DFT results

HfTe2 (P-3m1, No. 164) / optB88-vdW / volume of the conventional unit cell (Z = 1) 92.20 Å³
Li2RhF7 (C2/c) / r2SCAN / cell volume (Z = 4) 523.6 Å³ / volume per atom 13.09 Å³